{"compound": "Fe2Sn", "space_group": "P-3m1", "method": "r²SCAN", "unit cell volume [Å³]": 45.03, "number of atoms in the cell": 3}
{"compound": "Y2MnIrPb2", "space_group": "P-4m2", "method": "PET-OMat-S (machine-learned potential)", "cell volume V [Å³]": 142.6, "number of atoms in the cell": 6}
{"compound": "Pb2STe", "space_group": "Pmm2", "method": "r²SCAN", "cell volume [Å³]": 127.7, "number of formula units Z": 1}
{"compound": "CsTaN2O8", "space_group": "C2/m", "method": "SevenNet-l3i5+D3(BJ) (machine-learned potential)", "unit cell volume [Å³]": 343.1, "number of formula units Z": 2}